First-principles data

Task: estimate the PBEsol+DMFT at 600 K with J = 0.6 eV and a fixed double counting result for L12 CoNi3 (Pm-3m) (j: 0.6, double counting: fixed, bands: pbesol, kelvin: 600).
Answer: relative DMFT spectral weight of the magnetic ions at the poorer gap edge (taken as 0 for no gap or a gap set by a wide band) 0.00 %

Q: What does PBEsol+DMFT at 600 K give for calcium ferrate(IV) (CaFeO$_3$) (Pnma) (double counting: following, bands: pbesol, kelvin: 600)?
A: The relative DMFT spectral weight of the magnetic ions at the poorer gap edge (taken as 0 for no gap or a gap set by a wide band) is 0.00 %.

Task: estimate the PBEsol+DMFT at 600 K with a fixed double counting result for TiNb3VTe4 (Cm) (double counting: fixed, bands: pbesol, kelvin: 600).
Answer: relative DMFT spectral weight of the magnetic ions at the poorer gap edge (taken as 0 for no gap or a gap set by a wide band) 0.00 %

Q: What does r²SCAN+DMFT at 600 K give for SrPd$_2$Ge$_2$ (I4/mmm) (double counting: following, bands: r2scan, kelvin: 600)?
A: The relative DMFT spectral weight of the magnetic ions at the poorer gap edge (taken as 0 for no gap or a gap set by a wide band) is 0.00 %.

Task: estimate the PBEsol+DMFT at 600 K result for TiNb$_3$N$_4$ (Pm$\bar{3}$m).
Answer: relative DMFT spectral weight of the magnetic ions at the poorer gap edge (taken as 0 for no gap or a gap set by a wide band) 0.00 %

Q: What does r²SCAN+DMFT at 600 K with a fixed double counting give for HfNbFe$_3$Cu (R3m) (double counting: fixed, bands: r2scan, kelvin: 600)?
A: The relative DMFT spectral weight of the magnetic ions at the poorer gap edge (taken as 0 for no gap or a gap set by a wide band) is 0.00 %.

Q: What does PBEsol+DMFT at 600 K with U = 6.6 eV and a fixed double counting give for NiPd$_3$S (R$\bar{3}$c) (u: 6.6, double counting: fixed, bands: pbesol, kelvin: 600)?
A: The relative DMFT spectral weight of the magnetic ions at the poorer gap edge (taken as 0 for no gap or a gap set by a wide band) is 0.00 %.

Q: What does PBEsol+DMFT at 600 K with a fixed double counting give for YCoC (Cmcm)?
A: The relative DMFT spectral weight of the magnetic ions at the poorer gap edge (taken as 0 for no gap or a gap set by a wide band) is 0.00 %.

Task: estimate the r²SCAN+DMFT at 600 K result for NaRh$_2$O$_4$ (Fd$\bar{3}$m) (double counting: following, bands: r2scan, kelvin: 600).
Answer: relative DMFT spectral weight of the magnetic ions at the poorer gap edge (taken as 0 for no gap or a gap set by a wide band) 0.00 %

Q: What does r²SCAN+DMFT at 600 K with a fixed double counting give for ordered NbMoMn$_4$In$_{0.5}$Al$_{0.5}$Sn (P4/mmm) (double counting: fixed, bands: r2scan, kelvin: 600)?
A: The relative DMFT spectral weight of the magnetic ions at the poorer gap edge (taken as 0 for no gap or a gap set by a wide band) is 0.00 %.

Q: What does PBEsol+DMFT at 600 K with a fixed double counting give for MnFeGa$_2$ (P4/mmm)?
A: The relative DMFT spectral weight of the magnetic ions at the poorer gap edge (taken as 0 for no gap or a gap set by a wide band) is 0.00 % and the mean persistent Mn moment (DMFT) is 2.84 μB.

Task: estimate the PBEsol+DMFT at 600 K with a fixed double counting result for Ti$_{11}$CrGa$_6$ (P$\bar{6}$2m) (double counting: fixed, bands: pbesol, kelvin: 600).
Answer: relative DMFT spectral weight of the magnetic ions at the poorer gap edge (taken as 0 for no gap or a gap set by a wide band) 0.00 %

Task: estimate the r²SCAN+DMFT at 600 K with a fixed double counting result for Fe$_2$Rh (Cmmm).
Answer: relative DMFT spectral weight of the magnetic ions at the poorer gap edge (taken as 0 for no gap or a gap set by a wide band) 0.00 % and mean persistent Fe moment (DMFT) 2.41 μB

Task: estimate the r²SCAN+DMFT at 600 K with a fixed double counting result for NaFe4N4 (P1).
Answer: relative DMFT spectral weight of the magnetic ions at the poorer gap edge (taken as 0 for no gap or a gap set by a wide band) 0.00 %

Task: estimate the r²SCAN+DMFT at 600 K with a fixed double counting result for Ti4Ta2C5 (C2/m).
Answer: relative DMFT spectral weight of the magnetic ions at the poorer gap edge (taken as 0 for no gap or a gap set by a wide band) 0.00 %

Q: What does r²SCAN+DMFT at 600 K give for NaBeNi$_4$Al$_6$O$_{18}$ (P2$_1$/m) (double counting: following, kelvin: 600)?
A: The relative DMFT spectral weight of the magnetic ions at the poorer gap edge (taken as 0 for no gap or a gap set by a wide band) is 0.00 %.

Task: estimate the PBEsol+DMFT at 600 K with a fixed double counting result for Ti$_2$Fe$_2$RhSn (P$\bar{3}$m1) (double counting: fixed, bands: pbesol, kelvin: 600).
Answer: relative DMFT spectral weight of the magnetic ions at the poorer gap edge (taken as 0 for no gap or a gap set by a wide band) 0.00 %

Task: estimate the r²SCAN+DMFT at 600 K with a fixed double counting result for Ni$_7$As (Fm$\bar{3}$m) (double counting: fixed, bands: r2scan, kelvin: 600).
Answer: relative DMFT spectral weight of the magnetic ions at the poorer gap edge (taken as 0 for no gap or a gap set by a wide band) 0.00 %

Q: What does PBEsol+DMFT at 600 K with a fixed double counting give for Mn$_3$Co$_2$RuAs$_3$ (Amm2)?
A: The relative DMFT spectral weight of the magnetic ions at the poorer gap edge (taken as 0 for no gap or a gap set by a wide band) is 0.00 % and the mean persistent Mn moment (DMFT) is 3.37 μB.

Task: estimate the PBEsol+DMFT at 600 K result for Y2Nb2O7 (Fd-3m) (double counting: following, bands: pbesol, kelvin: 600).
Answer: relative DMFT spectral weight of the magnetic ions at the poorer gap edge (taken as 0 for no gap or a gap set by a wide band) 0.00 %

Q: What does PBEsol+DMFT at 600 K with a fixed double counting give for Ti3Cr3GaGe2 (P-6)?
A: The relative DMFT spectral weight of the magnetic ions at the poorer gap edge (taken as 0 for no gap or a gap set by a wide band) is 0.00 %.

Task: estimate the PBEsol+DMFT at 600 K with a fixed double counting result for Co3Ga2 (R-3m) (double counting: fixed, bands: pbesol, kelvin: 600).
Answer: relative DMFT spectral weight of the magnetic ions at the poorer gap edge (taken as 0 for no gap or a gap set by a wide band) 0.00 %

Q: What does PBEsol+DMFT at 600 K with a fixed double counting give for Mn2FeSn3 (Cmmm)?
A: The relative DMFT spectral weight of the magnetic ions at the poorer gap edge (taken as 0 for no gap or a gap set by a wide band) is 0.00 % and the mean persistent Mn moment (DMFT) is 2.88 μB.

Task: estimate the PBEsol+DMFT at 600 K with a fixed double counting result for Ta$_3$Se$_2$ (I4/mmm).
Answer: relative DMFT spectral weight of the magnetic ions at the poorer gap edge (taken as 0 for no gap or a gap set by a wide band) 0.00 %